DFT results

manganese rhodium silicide (Mn3Rh4Si) (I4/mmm) | r²SCAN | real part of the dielectric function at 633 nm: 0.20 | imaginary part of the dielectric function at 633 nm: 20
Y3In3Al intermetallic (C2/m) | r²SCAN | minimum In–Al interatomic distance: 2.74 Å | d_NN(In–In): 2.88 Å | minimum Y–In interatomic distance: 3.15 Å
CsHS2O7 (P-1), hole carriers | r2SCAN with spin–orbit coupling (remark: The holes are so heavy that they may hop rather than move in bands, which the calculation assumes) | absolute Seebeck coefficient S(T = 900 K) at doping level N = 1e+18 cm⁻³: 796 uV/K | absolute Seebeck coefficient S(T = 900 K) at doping level N = 1e+19 cm⁻³: 598 uV/K | absolute Seebeck coefficient S(T = 900 K) at doping level N = 1e+20 cm⁻³: 399 uV/K | absolute Seebeck coefficient S(T = 900 K) at doping level N = 1e+21 cm⁻³: 195 uV/K
radium fluoride (RaF4) (R-3m) | r2SCAN shifted to the HSE06 gap | direct absorption coefficient at 589 nm: 0.00 per μm | ideal solar cell efficiency for a 0.5 μm thick absorber with direct absorption only: 4.6 %
Ga(010)–Y2O3(110) interface | r2SCAN+rVV10 | interfacial separation: 1.96 Å
thallium cerium sulfide (TlCeS2) (R-3m) | r2SCAN+rVV10 shifted to the HSE06 gap | refractive index for 589 nm light polarised normal to the c axis: 2.37 | refractive index at 589 nm for light polarized along c: 2.36
BaAs2O6 (P-31m) | HSE | theoretical band-gap energy: 5.46 eV
silver indium gallium fluoride (AgIn2GaF6) (P-3m1) | GGA-PBEsol | volume per atom: 18.5 Å³/atom
P6/mmm HfB2(10-11) on P63mc BeO(11-20) | r2SCAN+rVV10 with HSE06 band edges (remark: this method failed a lab check: a barrier's change between two metals on one substrate) | Φ_Bn: 4.66 eV | Φ_Bp: 4.93 eV
copper cobalt bromide (CuCoBr4) (I-4) | r2SCAN+U+rVV10 shifted to the HSE06 gap | theoretical energy difference ΔE (absorption onset minus band gap): 0.06 eV | photon energy at which the direct absorption coefficient reaches 10 μm⁻¹: 2.10 eV | direct absorption coefficient at 589 nm: 10 per μm | ideal solar cell efficiency for a 0.5 μm thick absorber with direct absorption only: 23.2 %
ferroelectric NaNO2 | r²SCAN | vib. free energy (50 K): 77 meV/atom | vib. free energy (100 K): 75 meV/atom | vib. free energy (200 K): 61 meV/atom | vib. free energy (298 K): 39 meV/atom | vib. free energy (600 K): -62 meV/atom | vib. free energy (1000 K): -250 meV/atom
Zr2MnIn (Pmma) | r²SCAN (remark: With all its spins parallel, the crystal lies 13 meV per spin above this order in r2SCAN, which is far less than in the model. So its spins don't follow the model, and none of these values can be relied on) | paramagnetic Curie–Weiss temperature: 795 K
CeCoAl (C2/m) | r²SCAN | CIE L*: 76 | CIELAB a*: -1 | CIE 1976 b* coordinate: 3 | C*: 3
yttrium iridium oxide (Y6IrO12) (R-3), (0001) surface plane, top layer 3 O, then 3 O and 3 Y, from the bulk band edges | r²SCAN | surface electron affinity: 4.99 eV
calcium palladium phosphide (Ca2Pd3P4) (I4/mmm) | r²SCAN | real part of the dielectric function at 633 nm: -8.2 | imaginary part of the dielectric function at 633 nm: 13
Y2ThRu3 intermetallic (P-3m1) | r²SCAN | Y 4d partial density of states at the Fermi level per eV per Y atom: 0.25 | Th 6d partial density of states at the Fermi level per eV per Th atom: 0.27 | Th 5f partial density of states at the Fermi level per eV per Th atom: 0.088 | Ru 4d partial density of states at the Fermi level per eV per Ru atom: 0.54